When TiLi$_{2}$Ag$_{2}$S$_{4}$ (space group I-42m) is calculated with DFT-LDA, the unit cell volume is 350.0 Å³ and the number of formula units Z is 2.
We ran r²SCAN on BiVTi$_{2}$ (space group P4/mmm) and found that its unit-cell volume is 70.95 Å³, its number of atoms in the cell is 4 and its volume per atom is 17.74 Å³.